Simulation summary

With DFT-r2SCAN, we obtain for Sr3Ga2N4 (C2/c) (at 300 K) a cubic-to-harmonic force ratio in percent at classical thermal displacements of 17, a Γ_4ph as a percentage of Γ_total for heat-carrying phonons of 5 and a 100 × κ_C/(κ_P + κ_C) of 8.